{"formula": "MnSe₂O₅", "sg": "#60", "case": "absolute temperature 300 K", "xc": "r²SCAN+U", "lattice thermal conductivity κ_L in the a direction [W m⁻¹ K⁻¹]": 2.0, "lattice thermal conductivity along the b axis [W m⁻¹ K⁻¹]": 1.4, "c-axis phonon thermal conductivity k_ph [W m⁻¹ K⁻¹]": 1.9}
{"formula": "CaGeF", "sg": "#166", "case": "absolute temperature 300 K", "xc": "r2SCAN", "lattice thermal conductivity κ_L in the a direction [W m⁻¹ K⁻¹]": 4.1, "lattice thermal conductivity along the b axis [W m⁻¹ K⁻¹]": 4.1, "c-axis phonon thermal conductivity k_ph [W m⁻¹ K⁻¹]": 3.9}
{"formula": "SbO(PO4)", "sg": "C2/c", "case": "at 600 K", "xc": "r2SCAN", "lattice thermal conductivity κ_L in the a direction [W m⁻¹ K⁻¹]": 2.7, "lattice thermal conductivity along the b axis [W m⁻¹ K⁻¹]": 2.4, "c-axis phonon thermal conductivity k_ph [W m⁻¹ K⁻¹]": 3.6}
{"formula": "red zinc diphosphide", "case": "absolute temperature 600 K", "xc": "r2SCAN", "lattice contribution to the thermal conductivity [W m⁻¹ K⁻¹]": 8.9, "isotopically pure κ_ph [W m⁻¹ K⁻¹]": 9.1, "lattice contribution to the thermal conductivity with 100 nm grains [W m⁻¹ K⁻¹]": 3.6, "phonon thermal diffusivity D_ph [mm²/s]": 4.4, "C_V/V [MJ/(m³ K)]": 2.02, "anharmonic phonon linewidth as a percentage of phonon frequency (weighted by heat capacity)": 1.8}